CdRuCaH6 (space group Cm, #8) by rev-vdW-DF2 => volume of the unit cell 171.2 Å³, number of atoms in the cell 18
Ca2SrF6 (space group I4/mmm, #139) by r2SCAN+D3(BJ) => cell volume V 255.0 Å³, number of atoms in the cell 18